YAtCl₂ (C2/m) by r2SCAN+rVV10 shifted to the HSE06 gap -> refractive index in the long-wavelength limit 1.93, electronic contribution to the dielectric constant 3.73, n at 589 nm 1.99, long-wavelength birefringence 0.124, birefringence Δn at 589 nm 0.150, Abbe's number 20
Au₆Sb₃Te₂Se (Cm) by DFT-r2SCAN -> B0 42 GPa
Zr₅Si₃N (P6₃/mcm), wavelength: 920, thickness: 10 by DFT-r2SCAN -> yellowness (b*) 0.0, CIELAB chroma C*ab 1, solar absorptance of a flat surface 50 %, visible light transmission (VLT) at 10 nm film thickness 24 %, hyperbolic bandwidth 0.00 eV, difference in reflectivity between polarization directions at a wavelength of 920 nm 3 points
LaPt₂Zn₂ (P4/mmm) by MACE-MPA-0 (machine-learned potential) -> minimum optical phonon frequency ω_min at the Γ point (imaginary modes negative) 66.68 cm-1
Tl₃LaY₂S₆ (C2/m) by r2SCAN+rVV10 -> hull distance 10 meV/atom, cohesive energy per atom 4.93 eV per atom, mass per unit volume 5.80 g/cm3, formation energy per atom including spin-orbit coupling -1.692 eV per atom
TaNb₃Ga₂C₂ (P3m1) by DFT-r2SCAN -> principal component of the electric field gradient at the tantalum site 8.18 ×10²¹ V/m², asymmetry parameter η of the Ta EFG tensor 0.00, Ta quadrupolar coupling magnitude 627 MHz, Ta NQR frequency ν_NQR (highest line) 134 MHz
Cu₂HfSe₂S (P2₁/m) by DFT-r2SCAN -> mass per unit volume 6.828 g/cm3, mean distance to the closest neighbouring atom 2.348 Å, cell length a 6.177 Å, cell length b 3.753 Å, c lattice constant 10.41 Å, cell angle beta (conventional cell) 92.32 °
Cd₄HgSe₅ (I4̄) by Stillinger-Weber (force field) -> minimum optical phonon frequency ω_min at the Γ point (imaginary modes negative) 82.18 cm-1
BaMgCd (P6̄m2), fixed BaMgAg cell by DFT-r2SCAN -> mean distance to the closest neighbouring atom 3.130 Å, mean bond length between the Cd site and its 3 nearest neighbours 2.841 Å
Y4Ga5Si2 (P2/m) by DFT-r2SCAN -> formation energy -0.7 eV per atom
P6/mmm NdGa2(10-12) on P4/nmm BaHCl(001) by r2SCAN+rVV10 (remark: this method failed a lab check: work of separation) -> work of interfacial separation 0.61 J/m²
BaAgBiTe₃ (P2₁/m) by HSE06 with spin–orbit coupling -> intrinsic thermopower at 300 K with a scattering rate proportional to the density of states -872 uV/K, intrinsic thermopower at 600 K with a scattering rate proportional to the density of states -459 uV/K, intrinsic thermopower at 900 K with a scattering rate proportional to the density of states -312 uV/K
F-43m CdSe(110) on Pnma GdAlO3(001) by r2SCAN+rVV10 with HSE06 band edges (remark: 4f levels left out) -> valence band step from the substrate to the film 1.99 eV, conduction band step from the substrate to the film -3.46 eV
4H-SiC (P6₃mc), interstitial Zr diffusion, charge state 0, unpaired electrons: 2 by DFT-r2SCAN (remark: If the spin changes on the way, to 0 unpaired electrons, the barrier in r2SCAN could be as low as 1.45 eV; If the spin changes on the way, to 0 unpaired electrons, the barrier in HSE06 could be as low as 1.50 eV) -> energy barrier for migration within the (0 0 1) plane 1.93 eV
Mn₂TaSe₆ (C2/m) by r2SCAN+rVV10 -> sliding energy barrier 2.69 meV Å⁻²
Mg2HfZrO6 (R3) by DFT-HSE06 -> magnetic moment 0.0 μB per atom
beta-Ga2O3 (C2/m), Ti on Ga's site by PBE0 -> (+1/0) CTL above the VBM 3.90 eV
La₂Pd₃InSi₄ (P4̄m2) by DFT-r2SCAN -> La 5d orbital occupancy per atom 2.2, band center ε_5d − EF of occupied La states -2.72 eV, La 4f orbital occupancy per atom 0.2, band center ε_4f − EF of occupied La states -1.94 eV, Pd 4d orbital occupancy per atom 9.2, band center ε_4d − EF of occupied Pd states -4.03 eV
ScSiSe₃ (R3̄), As(Se) center, at the allowed chemical potentials that minimize its formation energy by r2SCAN+rVV10 with HSE06 band edges -> ΔEf(q = +1) with the Fermi energy at the VBM 1.01 eV, ΔEf(q = 0) with the Fermi energy at the VBM 1.60 eV, ΔEf(q = -1) with the Fermi energy at the VBM 2.67 eV
CdZn₃Te₄ (R3m) by DFT-PBEsol -> atomic volume 29 A^3/atom
KCdMnCl₆ (C2/c) by r2SCAN+U+rVV10 -> hull distance 42 meV/atom, mass per unit volume 2.83 g/cm3
VSe₂ (R3m) by r2SCAN+rVV10 -> nearest-neighbour bond length d(V–Se) 2.49 Å
InSe (C2/m), ε_biax = -1.5% in the (100) plane by TASK -> hole conductivity effective mass (directional harmonic mean) 0.373 m_0; vs expt.: unstrained InSe (hexagonal): hole mass 0.5 m_e (in the basal plane)
Mg3ZnS4 (P-43m), F on S's site, in the growth that favours it most by r2SCAN with HSE06 band edges (remark: further charges may be stable) -> ΔEf(q = +1) with the Fermi energy at the VBM -1.14 eV, ΔEf(q = 0) with the Fermi energy at the VBM 2.23 eV, ΔEf(q = -1) with the Fermi energy at the VBM 5.55 eV
Li3P7 (P212121), O on P's site, site 4a at 0.03 0.93 0.23 by r2SCAN with HSE06 band edges -> number of singly occupied orbitals in the +1 charge state 0.00, number of singly occupied orbitals in the 0 charge state 1, number of singly occupied orbitals in the -1 charge state 0.00
Mn₇Ni₉ (I4/mmm) by DFT-r2SCAN -> formation energy -0.2 eV per atom
Cs₃Ce₂US₆ (C2/m) by r2SCAN+rVV10 -> computed min. direct gap 0.14 eV, computed band gap including spin-orbit coupling 0.10 eV
Ti₃Mo₃Ge₂Si (P6̄2m), +2% strain applied along the [0001] axis by mBEEF -> atomic volume 15 A^3/atom
CuAl₂Se₃S (P1) by DFT-HSE06 -> computed min. direct gap 0.81 eV
Zn₂InGaO₅(101̄2) surface (P6₃/mmc), terminated by a half-occupied layer of O, with O, a half-occupied layer of Ga, Zn, a half-occupied layer of O and O beneath, from the bulk band edges by DFT-r2SCAN -> E_vac − E_CBM 4.5 eV
HgCd₂O₃ (R3̄m), Oᵢ center, in equilibrium with the host's decomposition products by r2SCAN with HSE06 band edges -> ΔEf(q = 0) with the Fermi energy at the VBM 2.33 eV, ΔEf(q = -1) with the Fermi energy at the VBM 3.89 eV, ΔEf(q = -2) with the Fermi energy at the VBM 5.46 eV
Ba₂Si (Fm3̄m) by DFT-r2SCAN -> electron band mass 0.85 m_0